Compound, Space group, Method, Formation energy per atom [eV/atom], experiment
Fe₂GeO₅, "Pnnm, #58", HSE06, -1.71, -
Zn₅RuHf₆, "Cmmm, #65", r2SCAN, -0.32, -
PdRb₂Cl₃Br, "Amm2, #38", HSE06, -1.53, -
CdAsP, I212121, r²SCAN+rVV10, -0.13, -
SnHfCuO₅, "Cmc2₁, #36", r²SCAN+rVV10, -2.22, -
Cu₆Ni₅, "C2/m, #12", r2SCAN, 0.05, -
Mg₂SCl₂, "P3̄m1, #164", r²SCAN+rVV10, -2.01, -
Y2IrCu2, C2/m, r2SCAN, -0.45, -
anglesite (plumbous sulfate), -, vdW-DF-cx, -1.51, "formation enthalpy = -219.9 kcal/mol (BaSO4 type, 298 K)"
MoPdO₄, "P1̄, #2", r²SCAN+U, -1.42, -
IrRhCo₆, "P6̄m2, #187", r2SCAN, 0.01, -
HgCdZnO₃, "P1, #1", MACE-MPA-0+D3(BJ) (machine-learned potential), -1.01, -
Ge₃C, "P3m1, #156", r2SCAN, 0.57, -
AgCo₂Hf, "P4/mmm, #123", rVV10, -0.06, -
chromous fluoride (CrF₂), "P2₁/c, #14", r2SCAN, -2.71, "formation enthalpy = -2.616 eV/atom (single crystal, 298 K)"
ordered HgTe₀.₅S₀.₅, "I4̄2d, #122", r²SCAN+rVV10, -0.17, -
Sn₂RbBr₅, "I4/mcm, #140", HSE06, -1.11, -
CdHg4Te5, I-4m2, PET-MAD-S 1.6 (machine-learned potential), -0.29, -
Ga₈Rh₃Er₃, "Immm, #71", r2SCAN, -0.78, -
TaNb2Mo3, P4/mmm, TPSS, -0.15, -
W₃TaS₃Se₅, "P3m1, #156", r²SCAN+D3(BJ), -0.79, -
ZnK₂SbH, "P2₁/m, #11", r²SCAN+rVV10, -0.44, -
Pb₂KP₅O₁₅, "Pc, #7", r2SCAN, -2.24, -
Am₂AtBr₃, "P6₃mc, #186", r²SCAN+rVV10, -1.84, -
Ti₅C₂S, "P2₁/c, #14", r2SCAN, -0.95, -
GaRuMg, "Cmcm, #63", r²SCAN-L, -0.24, -
CoMgSi₂O₆, "Pbca, #61", r²SCAN+U, -2.78, -
WVSe₂S₂, "P6̄m2, #187", r²SCAN+rVV10, -0.86, -
VSe₄At, "C2/c, #15", r²SCAN+rVV10, -0.41, -
PaY₂Na₂S₆, "C2/m, #12", r²SCAN+rVV10, -2.05, -
SnIrMn, "F4̄3m, #216", RPBE, -0.16, -
Cs3PaPu2Te6, C2/m, r²SCAN+rVV10, -1.39, -